amorphous Ta80Nb11Ba9 oxide by DFT-r2SCAN (remark: a learned potential made the glass) -> static dielectric constant ε_0 21.357
melt-quenched amorphous Zr₀.₉La₀.₁O₁.₉₅ by DFT-r2SCAN (remark: a learned potential made the glass) -> static dielectric constant ε_0 24.3
amorphous Al67P25Si8 oxide by DFT-r2SCAN (remark: a learned potential made the glass) -> static dielectric constant ε_0 5.707
melt-quenched amorphous Zr₀.₄₂Hf₀.₂₆Si₀.₁₉La₀.₁₃O₁.₉₃₅ by DFT-r2SCAN (remark: a learned potential made the glass) -> static dielectric constant ε_0 17.178
melt-quenched amorphous Ge₀.₂₂Te₀.₄₃S₀.₃₅ by DFT-r2SCAN (remark: a learned potential made the glass) -> static dielectric constant ε_0 13.429
melt-quenched amorphous Ta₀.₆₉Zr₀.₃₁O₂.₃₄₅ by DFT-r2SCAN (remark: a learned potential made the glass) -> static dielectric constant ε_0 19.438
melt-quenched amorphous Nb₀.₅₅Si₀.₃₈Bi₀.₀₇O₂.₂₄ by DFT-r2SCAN (remark: a learned potential made the glass) -> static dielectric constant ε_0 13.197
melt-quenched amorphous As₀.₂₁Sb₀.₁₆Te₀.₁₃Se₀.₅ by r²SCAN+rVV10 (remark: a learned potential made the glass) -> static dielectric constant ε_0 22.7